Simulation summary

Ca(OH)2 (space group P-3m1); RPBE (remark: the highest of several in any direction); long-wavelength LO phonon frequency ωLO 3751 cm-1
cubic TaKO3; BLYP (remark: the highest of several); long-wavelength LO phonon frequency ωLO 741 cm-1
BaMnO3 (space group P63mc); r²SCAN+D4 (remark: the highest of several in any direction; with HSE06's ε∞); long-wavelength LO phonon frequency ωLO 698 cm-1